formula; space group; case; method; remark; result
1T-SiTe₂; -; +2.4% biaxial strain in the (0001) plane, other dimensions held; r2SCAN+rVV10; -; lowest q = 0 optical phonon frequency ν_opt (minus sign if imaginary) 75.78 1/cm
BaIn; Cmcm; -; r2SCAN+SOC; The undoped crystal's own electrons and holes change the coefficient by 10 μV/K or more up to 10²¹ per cm³ at 300 K, up to 10²¹ at 600 K and up to 10²¹ at 900 K, and the second set's often at heavier doping and lower temperature too. Those values, of which some even have their sign reversed, hang on the overlap, and on giving electrons and holes the same relaxation time. r2SCAN can close a real gap. HSE06 gives these bands no gap; "Seebeck coefficient along a at zero doping and T = 300 K 8 μV/K; Seebeck coefficient along a at zero doping and T = 600 K -15 μV/K; Seebeck coefficient along a at zero doping and T = 900 K -34 μV/K; intrinsic b-axis thermopower at 300 K 12 μV/K; intrinsic b-axis thermopower at 600 K 14 μV/K; intrinsic b-axis thermopower at 900 K 12 μV/K"
KGaTe₂; I4/mcm; -; PET-OMAD-S (machine-learned potential); -; "Hill-averaged shear modulus GH 14.30 GPa; modulus of elasticity (Hill average) 34.87 GPa; elastic constant C11 35.07 GPa; elastic constant C12 13.90 GPa; elastic constant C13 8.46 GPa; elastic constant C33 56.32 GPa"
LaScAl2; P4/mmm; -; LDA; -; "density of states within about 0.2 eV of the Fermi energy 0.586 states/eV per atom; Fermi velocity averaged over the Fermi surface 3.773 10⁵ m/s"
NaGeCl3; R3c; +0.75% biaxial strain in the (0001) plane; GAM; -; "lowest q = 0 optical phonon frequency ν_opt (minus sign if imaginary) 42.01 1/cm; average electronic part of the relative permittivity 2.811; direction-averaged n(0) 1.677; ne − no -0.026"
Ga₂SeS; R3m; -; rSCAN; -; theoretical direct band gap 1.735 eV
ScZrCo₂; Fm-3m; -; r²SCAN; -; "Sc 3d orbital occupancy per atom 1.9; Sc 3d-band center vs. EF (occupied states) -1.98 eV; Zr 4d orbital occupancy per atom 3.2; Zr 4d-band center vs. EF (occupied states) -2.23 eV; Co 3d orbital occupancy per atom 7.8; Co 3d-band center vs. EF (occupied states) -2.05 eV"
Zr₄AuC₂As; P-6m2; -; r²SCAN; -; electronic DOS at the Fermi energy 0.46 per eV per atom
CaIrSn3; I4mm; neutral H interstitial, 25-atom cell; HSEsol; -; density of states within about 0.4 eV of the Fermi energy 0.286 states/eV per atom
YGeSbO5; Pbca; -; r²SCAN; -; "electron DOS effective mass 0.61 mₑ; effective density of states in the conduction band at 300 K 1.2e+19 per cm³; CB1–CB2 separation 0.37 eV; hole effective mass 4.0 mₑ; hole DOS effective mass 6.0 mₑ; NV (300 K) 3.7e+20 per cm³"
ScGe₃N₅; P2₁/m; no spin; r²SCAN; -; theoretical direct band gap 2.45 eV
Ru2HfSi; P4/mmm; -; r²SCAN; -; "Ru 4d partial density of states at the Fermi level per eV per Ru atom 0.093; Hf 5d partial density of states at the Fermi level per eV per Hf atom 0.010; Si 3p partial density of states at the Fermi level per eV per Si atom 0.024"
CuZrF6; P-1; -; r2SCAN and HSE06; -; static dielectric constant 7.0
CaSnN₂; R-3m; at 300 K; r²SCAN; -; "lattice thermal conductivity (κl) along [100] 18 W/(m K); lattice thermal conductivity along the b axis 18 W/(m K); κ_lat (c axis) 12 W/(m K)"
Y₂Cu₂O₅; Pnma; -; r²SCAN; -; ΔE to next VB (same spin) 0.00 eV
Zn₃Te₂Se; Cc; Seᵢ center; HSE06; further charges may be stable; "transition level (2+/0) above Ev 0.27 eV; transition level (2+/0) below Ec 1.96 eV"
MgNi₂Sn; P6₃/mmc; -; r²SCAN; -; "colour parameter L* 78; CIELAB a* -4; yellowness (b*) 14; C* 15"
Cd₄Te₃Se; P-43m; hole transport; r2SCAN+SOC; The undoped crystal's own electrons and holes change the coefficient by 10 μV/K or more up to 10¹⁸ per cm³ at 900 K, and the second set's often at heavier doping and lower temperature too. Those values hang on the gap, and on giving electrons and holes the same relaxation time. r2SCAN usually makes a gap too narrow. HSE06 gives these bands a gap of 1.17 eV; "thermopower S with 1e+18 carriers/cm³ at 300 K 478 μV/K; thermopower S with 1e+19 carriers/cm³ at 300 K 284 μV/K; thermopower S with 1e+20 carriers/cm³ at 300 K 115 μV/K; thermopower S with 1e+21 carriers/cm³ at 300 K 35 μV/K"
glassy Sn₂₃Ga₁₂.₄O₆₄.₆; -; -; r2SCAN+rVV10; a learned potential made the glass; "dielectric constant (electronic part) 4.13; static permittivity εs 14.7"
Ag2In2SeS3; C2; (110) surface; r2SCAN+rVV10; -; surface energy per unit area 0.52 J/m²
Sc₂ZnVO₆; P1; -; r²SCAN; -; largest single-site spin moment (m_max) 0.800 μB
La₂RhIrB₂N₂; P-4m2; -; r²SCAN; -; "La 5d partial density of states at the Fermi level per eV per La atom 0.25; La 4f partial density of states at the Fermi level per eV per La atom 0.037; Rh 4d partial density of states at the Fermi level per eV per Rh atom 0.14; Ir 5d partial density of states at the Fermi level per eV per Ir atom 0.17; B 2p partial density of states at the Fermi level per eV per B atom 0.17; N 2p partial density of states at the Fermi level per eV per N atom 0.057"
C12H11ClN4O2; P-1; -; r2SCAN+rVV10; -; "electron DOS effective mass 11 mₑ; effective density of states in the conduction band at 300 K 9.3e+20 per cm³; CB1–CB2 separation 0.00 eV; hole effective mass 3.2 mₑ; hole DOS effective mass 7.2 mₑ; NV (300 K) 4.9e+20 per cm³"
La₅Si₂P₂; Cmce; (1 1 0) facet, top layer La, then La and Si and, on the other side, top layer La, then Si; r2SCAN+rVV10; -; "average surface energy 1.18 J/m²; isotropic part of the mean tensile surface stress 1.4 N/m"
TiTaNb2; F-43m; on the lattice of TiTaW2; HISS+SOC; -; "density of states within about 0.2 eV of the Fermi energy 1.288 states/eV per atom; Fermi velocity averaged over the Fermi surface 5.041 10⁵ m/s"
TlVF₈; Amm2; -; LDA; -; mean atomic volume 12.6 Å³ per atom
ScGaAl₂O₆; Pna2₁; -; r²SCAN; -; "calculated density 4.32 g/cm3; cohesive energy per atom 6.22 eV per atom"
Gd6MoO12; R-3; (0001) surface, ending in 3 O over 3 O and 3 Gd, from the bulk band edges; r²SCAN; -; E_vac − E_CBM 3.55 eV
Na3Mg2UTe6; C2/m; -; r2SCAN+rVV10 shifted to the HSE06 gap; -; "theoretical blueshift of the absorption onset from the bandgap 0.14 eV; direct absorption edge (α = 10 μm⁻¹) 1.66 eV; absorption coefficient at 589 nm from direct transitions 18 per μm; ideal PCE at 0.5 μm absorber thickness (direct transitions only) 29.5 %"
GaAl₂P₃; P3m1; -; LDA; -; mean atomic volume 20.1 Å³ per atom
Bi₄Ti₃O₁₂; Pc; Hᵢ center; r2SCAN with HSE06 band edges; further charges may be stable; "transition level (+/-) above Ev 3.22 eV; transition level (+/-) below Ec 0.61 eV"
Gd₃AmZr₄O₁₄; R-3m; -; r²SCAN; -; "energy above the convex hull 15 meV atom⁻¹; cohesive energy per atom 7.19 eV per atom; calculated density 7.28 g/cm3; heat of formation with spin-orbit effects included -3.700 eV per atom"